First-principles data

monoclinic AgCu₄Pt (space group C2/m, monoclinic) was studied in PET-OMAD-S (machine-learned potential), where its cell volume (Z = 2) equals 154.5 Å³.

tetragonal HgCuAgGeS₄ (space group I4̄, tetragonal) was studied in HSE06, where its volume of the conventional unit cell equals 346.4 Å³ and its number of atoms in the cell equals 16.